[r2SCAN+D3] LaSb3F12 (P1): volume of the conventional unit cell (Z = 1) = 254.2 Å³, volume per atom = 15.89 Å³
[PBE+D3(BJ)] PtS2 (P-3m1): volume of the conventional unit cell = 51.76 Å³, number of atoms in the cell = 3, volume per atom = 17.25 Å³
[rev-vdW-DF2] Mo2PtS6 (P-3m1): volume of the conventional unit cell = 163.3 Å³, number of formula units Z = 1
[r²SCAN] Hf2Mo (Cmcm): volume of the conventional unit cell (Z = 4) = 236.9 Å³
[vdW-DF-C09] AuI (P42/ncm): volume of the conventional unit cell (8 atoms) = 243.5 Å³, volume per atom = 30.44 Å³
[r2SCAN+rVV10] FeSb2F8 (C2/m): volume of the conventional unit cell = 316.4 Å³, number of atoms in the cell = 22
[PET-OMat-S (machine-learned potential)] V2SnSiH2 (Pmm2): volume of the conventional unit cell (6 atoms) = 68.20 Å³
[r²SCAN] SrCaAl2 (Amm2): volume of the conventional unit cell = 250.9 Å³, number of atoms in the cell = 8
[GGA-PBEsol] Co2In3MnS8 (R-3m): volume of the conventional unit cell (hexagonal axes, Z = 3) = 793.4 Å³
[PBEsol+D3(BJ)] trigonal Te (P3121): volume of the conventional unit cell (3 atoms) = 89.94 Å³, volume per atom = 29.98 Å³
[HSE] Na3Sr3Sb2Bi (P-62m): volume of the conventional unit cell (9 atoms) = 291.8 Å³
[r2SCAN+rVV10] Ba5Cu2S6 (Pbam): volume of the conventional unit cell = 735.5 Å³, number of formula units Z = 2
[GGA-PBEsol] BaSr5Au4Zn4As8 (C2/m): volume of the conventional unit cell = 1045 Å³, number of formula units Z = 2
[HSE] GeSi7 (Cm): volume of the conventional unit cell = 326.7 Å³, number of formula units Z = 2
[GGA-PBEsol] WHfSiGe3 (C2): volume of the conventional unit cell (Z = 2) = 188.6 Å³
[PET-OMat-S+D3(BJ) (machine-learned potential)] CsKMg2SbAs (Imm2): volume of the conventional unit cell = 747.7 Å³, number of formula units Z = 4
[MACE-MPA-0 (machine-learned potential)] monoclinic WO3 (P21/c): volume of the conventional unit cell (32 atoms) = 459.9 Å³
[r2SCAN+rVV10] AlPO4 (C2221): volume of the conventional unit cell (24 atoms) = 328.6 Å³
[r²SCAN] La3YO6 (R-3): volume of the conventional unit cell (hexagonal axes) = 1051 Å³, number of atoms in the cell = 60
[PET-MAD-S 1.6 (machine-learned potential)] Ge3N4 (I-43d): volume of the conventional unit cell (28 atoms) = 314.6 Å³, volume per atom = 11.24 Å³
[r²SCAN] Hf2N2Cl (P-3m1): volume of the conventional unit cell (5 atoms) = 77.70 Å³
[GGA-PBEsol] SnGe (P63/mmc) (remark: doubtful: it relaxed to a cell whose proportions differ from the given one's by over 8%): volume of the conventional unit cell = 93.53 Å³, number of formula units Z = 2
[r²SCAN] Zr3V3C (Fd-3m): volume of the conventional unit cell (112 atoms) = 1861 Å³
[GGA-PBE] TiGeO4 (F-43m): volume of the conventional unit cell = 555.5 Å³, number of atoms in the cell = 24
[r²SCAN] RuIr2B2 (P63/mmc): volume of the conventional unit cell (10 atoms) = 111.8 Å³, volume per atom = 11.18 Å³
[AM05] Nowotny–Juza LiZnP: volume of the conventional unit cell = 182.5 Å³, number of formula units Z = 4
[HSE06+D3] Hf2Te3OCl4 (Cm): volume of the conventional unit cell (Z = 2) = 525.0 Å³
[GGA-PBEsol] Mg2GeO4 (Imma): volume of the conventional unit cell (28 atoms) = 291.7 Å³, volume per atom = 10.42 Å³
[r²SCAN] CaLa3Ir (C2): volume of the conventional unit cell (20 atoms) = 698.6 Å³, volume per atom = 34.93 Å³
[DFT-LDA] AgAs2 (Pnnm) (remark: doubtful: it relaxed to a cell whose proportions differ from the given one's by over 8%): volume of the conventional unit cell (Z = 2) = 124.1 Å³, volume per atom = 20.68 Å³
[GGA-PBEsol] Ni5Ge (Cmmm): volume of the conventional unit cell = 128.8 Å³, number of formula units Z = 2
[GGA-PBEsol] SrIr2O6 (P-31m) (remark: doubtful): volume of the conventional unit cell = 124.7 Å³, number of formula units Z = 1